the LaGa₂(101̄2)/SrIn₂P₂(101̄0) interface was studied in r2SCAN+rVV10 (remark: this method failed a lab check: work of separation), where its work per unit area to separate the interface into two free surfaces equals 1.96 J/m².

Within r2SCAN+rVV10, the KErS₂(101̄4)/Te₂SO₇(110) interface is found to have a work per unit area to separate the interface into two free surfaces of 0.71 J/m², a minimum interfacial distance of 2.21 angstrom and a dipole-induced potential shift at the interface of -0.91 eV.